First-principles data

- intermetallic LaMg₂Ru in Pnma: r²SCAN free-carrier plasma frequency 2.62 eV, r.m.s. Fermi speed 3.85 ×10⁵ m/s, ρλ 29.1 ×10⁻¹⁶ Ω m², minimum plasma frequency 2.46 eV, largest principal plasma frequency 2.85 eV, product of resistivity and electron mean free path along the most favourable axis 25.5 ×10⁻¹⁶ Ω m²
- TaFeRhPt in Pmmm: r²SCAN free-carrier plasma frequency 4.16 eV, r.m.s. Fermi speed 5.77 ×10⁵ m/s, ρλ 17.6 ×10⁻¹⁶ Ω m², minimum plasma frequency 4.13 eV, largest principal plasma frequency 4.22 eV, product of resistivity and electron mean free path along the most favourable axis 16.1 ×10⁻¹⁶ Ω m²
- yttrium rhodium iridium boride Y₂RhIr₄B₄ in Fmmm: r²SCAN free-carrier plasma frequency 3.05 eV, r.m.s. Fermi speed 4.02 ×10⁵ m/s, ρλ 23.0 ×10⁻¹⁶ Ω m², minimum plasma frequency 2.41 eV, largest principal plasma frequency 3.80 eV, product of resistivity and electron mean free path along the most favourable axis 16.0 ×10⁻¹⁶ Ω m²
- Ba2Rh5Sn4 in Fmmm: r²SCAN free-carrier plasma frequency 2.96 eV, r.m.s. Fermi speed 3.90 ×10⁵ m/s, ρλ 24.2 ×10⁻¹⁶ Ω m², minimum plasma frequency 1.71 eV, largest principal plasma frequency 4.37 eV, product of resistivity and electron mean free path along the most favourable axis 12.0 ×10⁻¹⁶ Ω m²
- intermetallic Zr₂Ti₂Zn in C2/c: r²SCAN free-carrier plasma frequency 1.67 eV, r.m.s. Fermi speed 1.48 ×10⁵ m/s, ρλ 28.1 ×10⁻¹⁶ Ω m², minimum plasma frequency 1.54 eV, largest principal plasma frequency 1.87 eV, product of resistivity and electron mean free path along the most favourable axis 22.3 ×10⁻¹⁶ Ω m²
- Er2Ni12As7 in P-6: r²SCAN free-carrier plasma frequency 1.94 eV, r.m.s. Fermi speed 1.91 ×10⁵ m/s, ρλ 27.8 ×10⁻¹⁶ Ω m², minimum plasma frequency 1.28 eV, largest principal plasma frequency 2.84 eV, product of resistivity and electron mean free path along the most favourable axis 14.5 ×10⁻¹⁶ Ω m²
- Pt₄Ca₂Ge₃As in P4̄m2: r²SCAN free-carrier plasma frequency 4.61 eV, r.m.s. Fermi speed 6.11 ×10⁵ m/s, ρλ 14.9 ×10⁻¹⁶ Ω m², minimum plasma frequency 2.54 eV, largest principal plasma frequency 5.36 eV, product of resistivity and electron mean free path along the most favourable axis 10.8 ×10⁻¹⁶ Ω m²
- yttrium zirconium sulfide Y₃ZrS₆ in R3̄: r²SCAN free-carrier plasma frequency 0.25 eV, r.m.s. Fermi speed 1.04 ×10⁵ m/s, ρλ 914 ×10⁻¹⁶ Ω m², minimum plasma frequency 0.24 eV, largest principal plasma frequency 0.26 eV, product of resistivity and electron mean free path along the most favourable axis 856 ×10⁻¹⁶ Ω m²